Computed values

CuIrSr2 (space group R3m, #160) was studied in optB86b-vdW, where its net magnetisation equals 0.00 μB per formula unit.
Ti3Ta2Sb (space group P4/mmm) was studied in DFT-PBEsol, where its net moment equals 0.00 μB/formula unit.
Within r2SCAN+D4, ZnTeO3 (space group R-3) is found to have a net magnetisation of 0.00 μB per formula unit.
NaNbSe2 (space group P-6m2, #187) was studied in DFT-r2SCAN, where its magnetic moment equals 0.00 μB per formula unit.
Within DFT-r2SCAN, Ag2PdTi (space group P4mm, #99) is found to have a total spin moment per formula unit of 0.00 μB.
Al2NO3Y (space group Cmcm, #63) was studied in DFT-r2SCAN, where its total spin moment equals 0.00 μB/formula unit.
Within DFT-r2SCAN, FeCo2Ni3 (space group P4mm) (remark: another spin order may be lower) is found to have a total magnetic moment per formula unit of 8.60 μB.
Within DFT-r2SCAN, AlCuSe4Zn2 (space group I-42m, #121) is found to have a magnetic moment of 0.00 μB per formula unit.
Within DFT-r2SCAN, BiGaO3 (space group P4mm, #99) is found to have a total magnetic moment of 0.00 μB per formula unit.
Within r2SCAN+SOC, FeIn5Yb (space group P4/mmm, #123) (remark: not the ground state; 4f moments left out) is found to have a magnetic moment per formula unit of 2.31 μB.
AsBeNaO4 (space group I-4, #82) was studied in r2SCANh, where its magnetic moment equals 0.00 μB/formula unit.
Within DFT-PBE, CoFeMn2 (space group P4/mmm, #123) (remark: other calculations of this phase find no net moment) is found to have a net magnetisation of 7.03 μB per formula unit.